formula; space group; functional; remark; result
MgGeAsP; I2₁2₁2₁, no. 24; r2SCAN+D3(BJ); -; "unit cell volume 367.1 Å³; number of atoms in the cell 16"
CuAl; Pm-3m, no. 221; DFT (r2SCAN); -; unit cell volume (2 atoms) 25.84 Å³
CsLaTe₂; R3m, no. 160; DFT (r2SCAN); -; "unit cell volume (hexagonal axes) 529.0 Å³; number of formula units Z 3"
Hf₃N; P6₃22, no. 182; r2SCAN+SOC; -; "unit cell volume 138.6 Å³; number of formula units Z 2"
zinc-blende SiGe; -; DFT-LDA; -; "unit cell volume 164.7 Å³; number of formula units Z 4"
TiPtCuAl; F-43m, no. 216; MACE-MPA-0 (machine-learned potential); -; unit cell volume (16 atoms) 233.0 Å³
Sr₃PdSn₃Bi₂; P-62m, no. 189; DFT (PBEsol); -; "unit cell volume 261.7 Å³; number of atoms in the cell 9; volume per atom 29.08 Å³"
zinc-blende BeTe; -; DFT (r2SCAN); -; unit cell volume (Z = 4) 181.2 Å³
Sn₅Se₂Te₃; R-3m, no. 166; DFT (r2SCAN); -; "unit cell volume (hexagonal axes) 905.6 Å³; number of formula units Z 3; volume per atom 30.19 Å³"
GeI₃; R-3, no. 148; r2SCAN+D3(BJ); -; "unit cell volume (hexagonal axes) 1027 Å³; number of atoms in the cell 24"
Sr₂Rh₁₂P₇; P-3, no. 147; DFT (r2SCAN); -; "unit cell volume 309.5 Å³; number of atoms in the cell 21"
Nb₄Rh₄Ga₂BiSb; I-4, no. 82; DFT (PBEsol); -; "unit cell volume (Z = 2) 444.5 Å³; volume per atom 18.52 Å³"
HgZn₂SSe₂; Imm2, no. 44; DFT (PBEsol); -; "unit cell volume 278.8 Å³; number of formula units Z 2"
SrPdMnSi₂; F222, no. 22; hybrid DFT (HSE06); doubtful; "unit cell volume 380.2 Å³; number of atoms in the cell 20"
Ti2PtCu; P4mm; SCAN; -; unit cell volume (4 atoms) 59.24 Å³
IrFe₂Pt; P4/mmm, no. 123; SevenNet-l3i5 (machine-learned potential); -; "unit cell volume 54.96 Å³; number of atoms in the cell 4"